Task: estimate the HSE06 hybrid DFT result for Na2AgHgF8 [P-1].
Answer: sizes of the largest moments within atomic spheres (Hg) 0.35 μB and sizes of the largest moments within atomic spheres (F) 0.17 μB

Task: estimate the HSE06 hybrid DFT result for InGeMoO6 [P4_2nm].
Answer: sizes of the largest moments within atomic spheres (Mo) 0.53 μB

Task: estimate the HSE06 hybrid DFT result for TlMnGe2Br8 [P-1].
Answer: sizes of the largest moments within atomic spheres (Mn) 3.95 μB

Task: estimate the HSE06 hybrid DFT result for RbRaUO4 [I4mm].
Answer: sizes of the largest moments within atomic spheres (U) 0.84 μB

Q: What does HSE06 hybrid DFT give for Co2Fe3W(PO4)6 [R3]?
A: The sizes of the largest moments within atomic spheres (Fe) is 4.06 μB, the sizes of the largest moments within atomic spheres (Co) is 2.69 μB and the sizes of the largest moments within atomic spheres (W) is 0.43 μB.

Task: estimate the HSE06 hybrid DFT result for Ba2MnSi2O7Cl [P4bm].
Answer: sizes of the largest moments within atomic spheres (Mn) 3.28 μB

Task: estimate the HSE06 hybrid DFT result for Zn4MnO5 [Cm].
Answer: sizes of the largest moments within atomic spheres (Mn) 4.02 μB

Task: estimate the HSE06 hybrid DFT result for Zn2CrO4 [Imma].
Answer: sizes of the largest moments within atomic spheres (Cr) 1.76 μB

Task: estimate the HSE06 hybrid DFT result for Mn3Fe3Te2O16 [P1].
Answer: sizes of the largest moments within atomic spheres (Fe) 3.98 μB, sizes of the largest moments within atomic spheres (Mn) 3.30 μB and sizes of the largest moments within atomic spheres (O) 0.22 μB

Task: estimate the HSE06 hybrid DFT result for MnMo2F12 [P-1].
Answer: sizes of the largest moments within atomic spheres (Mn) 4.24 μB and sizes of the largest moments within atomic spheres (Mo) 0.50 μB

Task: estimate the HSE06 hybrid DFT result for Er2Cu2O5 [Pna2_1] (remark: 4f moments left out).
Answer: sizes of the largest moments within atomic spheres (Cu) 0.71 μB and sizes of the largest moments within atomic spheres (O) 0.14 μB

Q: What does HSE06 hybrid DFT give for Ag2ZnF5 [Cmcm]?
A: The sizes of the largest moments within atomic spheres (Ag) is 0.33 μB.

Q: What does HSE06 hybrid DFT give for SrW2O6 [C2/m]?
A: The sizes of the largest moments within atomic spheres (W) is 0.44 μB.

Task: estimate the HSE06 hybrid DFT result for (NH4)2NaCrF6 [Fm-3m].
Answer: sizes of the largest moments within atomic spheres (Cr) 2.42 μB

Task: estimate the HSE06 hybrid DFT result for CaUTaO6 [P-31c].
Answer: sizes of the largest moments within atomic spheres (U) 0.89 μB

Q: What does HSE06 hybrid DFT give for LaRhPtSb2 [P4/nmm]?
A: The sizes of the largest moments within atomic spheres (Rh) is 0.54 μB.

Task: estimate the HSE06 hybrid DFT result for CoS [P4/nmm].
Answer: sizes of the largest moments within atomic spheres (Co) 0.72 μB

Task: estimate the HSE06 hybrid DFT result for TlMgRu2O8 [C2/m].
Answer: sizes of the largest moments within atomic spheres (Ru) 0.62 μB and sizes of the largest moments within atomic spheres (O) 0.18 μB

Q: What does HSE06 hybrid DFT give for FePdBr6 [C2/m]?
A: The sizes of the largest moments within atomic spheres (Fe) is 3.96 μB and the sizes of the largest moments within atomic spheres (Pd) is 0.43 μB.

Q: What does HSE06 hybrid DFT give for Ca2RhZrO6 [P2_1/c]?
A: The sizes of the largest moments within atomic spheres (Rh) is 0.58 μB.

Task: estimate the HSE06 hybrid DFT result for Sr2RuTaO6 [C2/m].
Answer: sizes of the largest moments within atomic spheres (Ru) 0.63 μB

Task: estimate the HSE06 hybrid DFT result for Ba2TaWO6 [Fm-3m].
Answer: sizes of the largest moments within atomic spheres (W) 1.31 μB

Task: estimate the HSE06 hybrid DFT result for ordered CoSb0.25As0.75 [Pm].
Answer: sizes of the largest moments within atomic spheres (Co) 1.78 μB

Q: What does HSE06 hybrid DFT give for FeGeSbO6 [P42nm]?
A: The sizes of the largest moments within atomic spheres (Fe) is 4.07 μB.

Task: estimate the HSE06 hybrid DFT result for C6H20CoN2O12 [P-1].
Answer: sizes of the largest moments within atomic spheres (Co) 2.63 μB

Q: What does HSE06 hybrid DFT give for LaAgO3 [R-3c]?
A: The sizes of the largest moments within atomic spheres (Ag) is 0.54 μB.

Task: estimate the HSE06 hybrid DFT result for pyrochlore Hg2Ni2SF6.
Answer: sizes of the largest moments within atomic spheres (Ni) 1.77 μB

Q: What does HSE06 hybrid DFT give for V7Sb3O24 [P1]?
A: The sizes of the largest moments within atomic spheres (V) is 1.43 μB.

Q: What does HSE06 hybrid DFT give for Cs2CdU3O12 [R-3m]?
A: The sizes of the largest moments within atomic spheres (O) is 0.17 μB.

Task: estimate the HSE06 hybrid DFT result for Mn5Sn(PO4)6 [P1].
Answer: sizes of the largest moments within atomic spheres (Mn) 4.29 μB

Q: What does HSE06 hybrid DFT give for Na3Co(CO3)2Cl [Fd-3]?
A: The sizes of the largest moments within atomic spheres (Co) is 2.66 μB.

Q: What does HSE06 hybrid DFT give for C30H14CuF8O4 [P-1]?
A: The sizes of the largest moments within atomic spheres (Cu) is 0.73 μB.